Task: estimate the PBEsol result for the ordered W0.75Mo0.25N (010) surface in Pmn2_1 (d_slab = 11.4 Å).
Answer: surface energy 2.0 J/m2

Q: What does r²SCAN+rVV10 give for MnP2S6 in C2 (at a temperature of 600 K)?
A: The median free path (heat carriers) is 34 nm, the median speed (heat carriers) is 3.1 km/s and the median lifetime (heat carriers) is 9.4 ps.

Task: estimate the r2SCAN result for PtScGe in P6_3mc.
Answer: wavelength (dip in reflectance) 700 nm and reflectance (dip in reflectance) 34 %

Task: estimate the r²SCAN+rVV10 result for Mg(0001) on YTaO4(010) (M′-fergusonite structure).
Answer: spacing 2.16 Å

Task: estimate the r2SCAN result for Nb2Fe3Co in R-3m (remark: metallic, and in good metals electrons carry most of the heat).
Answer: bulk over shear modulus 1.95, longitudinal sound speed 5.97 km/s, transverse sound speed 3.30 km/s, mean sound speed 3.67 km/s, Debye temperature 458 K and minimum lattice thermal conductivity 1.2 W/(m K)

Q: What does PBE give for monoclinic TlGaSe2 in C2/c (remark: it relaxed far from the starting structure)?
A: The formation energy is -0.6 eV/atom.

Task: estimate the r2SCAN result for CePd6Bi in P4/mmm.
Answer: interband ε2 (3 eV) 19 and interband ε2 (5 eV) 9.1

Q: What does r2SCAN give for InPt4Y2Ge3 in P-4m2?
A: The interband ε2 (3 eV) is 9.6 and the interband ε2 (5 eV) is 8.2.